DFT results

At the r2SCAN+rVV10 level, Ba2NiPt [R3m, no. 160] shows a density of states at the Fermi energy of 0.47 per eV per atom.